Calculated properties

| formula | space group | theory | result | observed |
|---|---|---|---|---|
| monoclinic CsRb4SnP3 | P21/c, #14 | r²SCAN+rVV10 | crystallographic density D_x 3.74 g/cm^3; energy above the convex hull of competing phases 13 meV per atom; cohesive energy (E_coh) 2.51 eV atom⁻¹ | - |
| cubic TiMn7Ni8As8 | F-43m, #216 | r2SCAN | crystallographic density D_x 7.02 g/cm^3; energy above the convex hull of competing phases 2 meV per atom; cohesive energy (E_coh) 4.11 eV atom⁻¹; DOS at the Fermi level 0.30 per eV per atom | - |
| tetragonal HfMoCo4Zn2 | P4/mmm, #123 | r2SCAN | crystallographic density D_x 10.20 g/cm^3; energy above the convex hull of competing phases 19 meV per atom; cohesive energy (E_coh) 4.36 eV atom⁻¹; DOS at the Fermi level 0.35 per eV per atom | - |
| trigonal Fe2Co3In | P-3m1, #164 | r2SCAN | crystallographic density D_x 8.88 g/cm^3; energy above the convex hull of competing phases 102 meV per atom; cohesive energy (E_coh) 4.37 eV atom⁻¹; DOS at the Fermi level 0.27 per eV per atom | - |
| orthorhombic Hf3NbRu3Co | Amm2, #38 | r2SCAN | crystallographic density D_x 12.61 g/cm^3; average nearest-neighbor distance 2.743 Å; unit-cell parameter a 3.192 Å; cell parameter along the b axis 9.025 Å; c 9.057 Å; mean distance between the Hf site and its first-shell neighbors 2.916 Å | - |
| tetragonal Y5HgTe4 | I4/m, #87 | r²SCAN+rVV10 | crystallographic density D_x 6.61 g/cm^3; energy above the convex hull of competing phases -15 meV per atom; cohesive energy (E_coh) 4.64 eV atom⁻¹; DOS at the Fermi level 0.31 per eV per atom | - |
| hexagonal CaNdIn | P63/mmc, #194 | r2SCAN | crystallographic density D_x 5.40 g/cm^3; energy above the convex hull of competing phases -53 meV per atom; DOS at the Fermi level 0.18 per eV per atom | - |
| corundum-type gallium oxide | - | r²SCAN+U | crystallographic density D_x 6.46 g/cm^3 | density = 6.4762 g/cm³ (α (corundum), 297 K, X-ray density) |